First-principles data

HSE run on In5Zn2Mg3N5S5 (No. 26), carriers: electrons finished: least vertical distance from the electrons' band to the next, near its edge, in HSE06, up to 5 eV = 1.49 eV